We ran PBEsol on SrLaZr2O6 in I-42m and found that its cell volume is 273.9 Å³ and its number of formula units Z is 2.